First-principles data

formula  symmetry  case  method  result
B1 cadmium monosulfide  -  +1% biaxial strain parallel to (001)  r2SCAN meta-GGA  total energy per atom referenced to zero strain 1.508 meV atom⁻¹; average in-plane stress (tensile positive) 1.394 GPa
wurtzite CdSe  P63mc  -0.75% uniaxial strain along [11-20]  PET-MAD-S 1.6 (machine-learned potential)  total energy per atom referenced to zero strain 0.263 meV atom⁻¹; stress along the uniaxial loading direction (positive for tension) -0.368 GPa